Simulation summary

AgInTeS (#24), +1% axial strain in the [100] direction
functional: r²SCAN
longest distance from Te to its first shell of neighbours: 2.808 Å
mean transverse strain: -0.389 %